We ran r2SCAN on a MnN(101) slab [#59] (terminated by 3 Mn over 2 N) and found that its surface energy σ is 1.09 J m-2.
We ran r2SCAN on a MgSi₃P₂(110) slab [#119] and found that its surface energy σ is 0.99 J m-2.
When the (0001) surface of AlSi10C12P [P3] is calculated with r2SCAN (remark: may be polar), the surface energy σ is 3.43 J m-2.
When a GdIn₇TeSe₁₉(20-1) slab [#4] is calculated with r2SCAN+rVV10, the surface energy σ is 0.13 J m-2.
When a Hf₃Co₂Cu₂Sb₄(110) slab [#115] (spin-restricted) is calculated with r2SCAN, the surface energy σ is 1.44 J m-2.
We ran r2SCAN on the (20-1) surface of Ca3PtSi3 [C2/m] (ending in Ca over Ca and CaSi) and found that its surface energy σ is 0.62 J m-2.
When a ZnO(110) slab [#87] (d_slab = 11.6 Å) is calculated with r2SCAN, the surface energy σ is 0.58 J m-2.
We ran r2SCAN on a LaCoGe(101) slab [#109] and found that its surface energy σ is 1.24 J m-2.
We ran r2SCAN on a BaYCu₂O₅(102) slab [#123] and found that its surface energy σ is 1.02 J m-2.
When a Cd₂MnTe₃(01-14) slab [#156] is calculated with r2SCAN+rVV10, the surface energy σ is 0.42 J m-2.
We ran HSE06 on the (001) surface of NiCu3 [Pmmn] (12.9 Å film) (remark: doubtful: it includes the strain energy of another functional's geometry) and found that its surface energy σ is 1.45 J m-2.
When an AgCuAu₂Sn₂(010) slab [#67] (d_slab = 6.6 Å) is calculated with HSEsol (remark: doubtful: it includes the strain energy of another functional's geometry), the surface energy σ is 0.77 J m-2.